formula  symmetry  system  functional  remark  result  measured
NiIr₄  I4/m  -  r2SCAN  -  energy above hull 17 meV/atom; cohesive energy 6.62 eV/atom; states at Fermi level 1.01 per eV per atom; unenhanced Sommerfeld coefficient 11.95 mJ/(mol K²); density 20.23 g/cm³; formation energy with spin-orbit coupling -0.001 eV/atom  -
Pd₂Pt₅Sn  Pbam  -  r2SCAN  -  energy above hull 15 meV/atom; cohesive energy 5.21 eV/atom; states at Fermi level 0.78 per eV per atom; unenhanced Sommerfeld coefficient 14.64 mJ/(mol K²); density 17.33 g/cm³; formation energy with spin-orbit coupling -0.212 eV/atom  -
LuPo  Fm-3m  -  r²SCAN+rVV10  -  energy above hull 173 meV/atom; cohesive energy 4.34 eV/atom; states at Fermi level 0.67 per eV per atom; unenhanced Sommerfeld coefficient 3.14 mJ/(mol K²); density 10.85 g/cm³; formation energy with spin-orbit coupling -0.705 eV/atom  -
CrRhAl₅  P4/mmm  -  r2SCAN  -  energy above hull 66 meV/atom; cohesive energy 4.28 eV/atom; states at Fermi level 0.34 per eV per atom; unenhanced Sommerfeld coefficient 5.60 mJ/(mol K²); density 4.38 g/cm³  -
Ba₂Sr₄As₃O₂  I4/mmm  -  r²SCAN+rVV10  -  energy above hull 83 meV/atom; cohesive energy 4.39 eV/atom; states at Fermi level 0.48 per eV per atom; unenhanced Sommerfeld coefficient 12.3 mJ/(mol K²); density 4.73 g/cm³  -
MgScNi₄  F-43m  -  PBEsol+DMFT  -  electronic heat capacity coefficient γ 13.194 mJ/(mol K²)  -
V₄CrMn₅  P4/mmm  -  r2SCAN  -  cohesive energy 4.02 eV/atom; states at Fermi level 0.55 per eV per atom; unenhanced Sommerfeld coefficient 13.0 mJ/(mol K²); density 6.52 g/cm³  -
Ca₃Pd₉B₂As  P-3m1  -  r2SCAN  -  energy above hull 54 meV/atom; cohesive energy 4.53 eV/atom; states at Fermi level 0.18 per eV per atom; unenhanced Sommerfeld coefficient 6.3 mJ/(mol K²); density 7.62 g/cm³  -
MnIrCl₆  C2  -  r²SCAN+U+rVV10  -  energy above hull 0.0 meV/atom; states at Fermi level 0.64 per eV per atom; unenhanced Sommerfeld coefficient 12.16 mJ/(mol K²); density 4.17 g/cm³; formation energy with spin-orbit coupling -1.006 eV/atom  -
HfRh₂Cu  Fm-3m  -  r2SCAN  -  energy above hull 57 meV/atom; cohesive energy 5.92 eV/atom; states at Fermi level 0.70 per eV per atom; unenhanced Sommerfeld coefficient 6.60 mJ/(mol K²); density 12.55 g/cm³; formation energy with spin-orbit coupling -0.637 eV/atom  -
amorphous Ta₃N  -  -  r2SCAN  a learned potential made the glass; some cells are partly ordered  vibrational entropy at 300 K 3.74 k_B per atom; zero-point energy 43.1 meV/atom  -
scheelite CaWO₄  -  -  PBEsol  -  mean linear thermal expansion coefficient at 300 K 10.70 10⁻⁶/K; mean Grüneisen parameter at 300 K 1.064; heat capacity at constant pressure at 300 K 114.66 J/(mol K); entropy at 298.15 K 129.84 J/(mol K)  linear thermal expansion coefficient 14.1 10⁻⁶/K (scheelite, polycrystal, 298 to 1123 K, dilatometry), Grüneisen parameter 1.13 (tetragonal, 295 K, Hill average of single-crystal elastic constants), heat capacity 113.3 J/(mol K) (tetragonal, 293 K), standard entropy 126 J/(mol K) (tetragonal)
Sr₃NbO₆  P2₁/c  -  r2SCAN  -  energy above hull 93 meV/atom; cohesive energy 5.80 eV/atom; states at Fermi level 0.31 per eV per atom; unenhanced Sommerfeld coefficient 7.3 mJ/(mol K²); density 4.92 g/cm³  -
Sc3Ni4Si4  Immm  -  r2SCAN  -  isochoric heat capacity (50 K) 32 J/(mol K); isochoric heat capacity (100 K) 117 J/(mol K); isochoric heat capacity (200 K) 209 J/(mol K); isochoric heat capacity (298 K) 241 J/(mol K); isochoric heat capacity (600 K) 265 J/(mol K); isochoric heat capacity (1000 K) 271 J/(mol K)  -
Ti3Pd2PtIn3  P-62m  -  PBEsol+DMFT  -  electronic heat capacity coefficient γ 33.660 mJ/(mol K²)  -
UAl₂Si  P4/mmm  -  r2SCAN  -  energy above hull 0.0 meV/atom; cohesive energy 4.64 eV/atom; states at Fermi level 0.53 per eV per atom; unenhanced Sommerfeld coefficient 5.00 mJ/(mol K²); density 7.27 g/cm³; formation energy with spin-orbit coupling -0.331 eV/atom  -
CoNiPt₂  Pmmm  Pmmm ordering, 17% unlike pairs  PBEsol+DMFT  -  electronic heat capacity coefficient γ 48.92 mJ/(mol K²)  -
AuSn₂GeTe₄  P2/m  -  r²SCAN+rVV10  -  energy above hull 52 meV/atom; cohesive energy 3.23 eV/atom; states at Fermi level 0.27 per eV per atom; unenhanced Sommerfeld coefficient 5.04 mJ/(mol K²); density 7.66 g/cm³; formation energy with spin-orbit coupling -0.112 eV/atom  -
Co₆Si₂B  P-62m  -  PBEsol+DMFT at 600 K with a fixed double counting  -  magnetic ions' share of the states at the poorer edge of the gap by DMFT, taken as 0 if there is no gap or a wide band sets it 0.00 %; electronic heat capacity coefficient by DMFT 67.41 mJ/(mol K²)  -
Co₈In  I4/mmm  -  PBEsol+DMFT  -  electronic heat capacity coefficient γ 152.64 mJ/(mol K²)  -
LaNbS₄  P2/c  -  PET-MAD, harmonic, at constant volume, on a structure that the potential relaxed and DFT didn't  -  harmonic heat capacity at 298 K by a learned potential 136.2 J/(mol K)  -
Ir3Ga5  P-4n2  -  r2SCAN  -  energy above hull 0.0 meV/atom; cohesive energy 4.96 eV/atom; states at Fermi level 0.07 per eV per atom; unenhanced Sommerfeld coefficient 1.28 mJ/(mol K²); density 12.74 g/cm³; formation energy with spin-orbit coupling -0.493 eV/atom  -
Cd₂ZnSe₃  Cmc2₁  -  a learned potential, harmonic, on a structure that the potential relaxed and DFT didn't  -  ratio of the lowest phonon gap's upper edge to its lower (1 if there is no gap) by a learned potential 1.08; zero-point energy by a learned potential 25.7 meV per atom; vibrational entropy at 298 K by a learned potential 239.4 J/(mol K)  -
BaSm₂PtO₅  P4/mbm  -  r2SCAN  -  isochoric heat capacity (50 K) 48.6 J/(mol K); isochoric heat capacity (100 K) 105.3 J/(mol K); isochoric heat capacity (200 K) 162.9 J/(mol K); isochoric heat capacity (298 K) 189.0 J/(mol K); isochoric heat capacity (600 K) 213.3 J/(mol K); isochoric heat capacity (1000 K) 220.5 J/(mol K)  -
VMnPd6  P4/mmm  -  r2SCAN  -  energy above hull 0.0 meV/atom; cohesive energy 4.40 eV/atom; states at Fermi level 0.65 per eV per atom; unenhanced Sommerfeld coefficient 12.32 mJ/(mol K²); density 10.51 g/cm³  -
BiSc3N2  P63/mmc  -  r2SCAN  -  energy above hull 160 meV/atom; cohesive energy 5.57 eV/atom; states at Fermi level 0.39 per eV per atom; unenhanced Sommerfeld coefficient 5.58 mJ/(mol K²); density 6.66 g/cm³; formation energy with spin-orbit coupling -1.564 eV/atom  -
amorphous Zr53Ta47 oxide  -  -  r²SCAN+rVV10  a learned potential made the glass  vibrational entropy at 300 K 2.36 k_B per atom; zero-point energy 70.0 meV/atom  -
Hf₆AuSn₂  P-62m  -  r2SCAN  -  energy above hull 17 meV/atom; cohesive energy 5.74 eV/atom; states at Fermi level 0.60 per eV per atom; unenhanced Sommerfeld coefficient 12.78 mJ/(mol K²); density 12.9 g/cm³; formation energy with spin-orbit coupling -0.413 eV/atom  -
Ba₂Ca₂Mg₃  Cmmm  -  r2SCAN  -  energy above hull 95 meV/atom; cohesive energy 1.90 eV/atom; states at Fermi level 0.79 per eV per atom; unenhanced Sommerfeld coefficient 13.02 mJ/(mol K²); density 2.57 g/cm³  -
Ni₄CuSe₈  F-43m  (001) surface plane, 4.9-Å-thick slab  PBEsol+DMFT  -  electronic heat capacity coefficient γ 29.22 mJ/(mol K²)  -
La₂Pd₄PtSn₃  P-4m2  -  r2SCAN  -  energy above hull 80 meV/atom; cohesive energy 4.78 eV/atom; states at Fermi level 0.56 per eV per atom; unenhanced Sommerfeld coefficient 13.1 mJ/(mol K²); density 9.50 g/cm³; formation energy with spin-orbit coupling -0.799 eV/atom  -
LiCuSi₂B₁₂  Pc  -  r²SCAN, quasi-harmonic to first order, at constant pressure, with the electrons' part, if any  -  heat capacity at constant pressure at 300 K by r2SCAN 221 J/(mol K)  -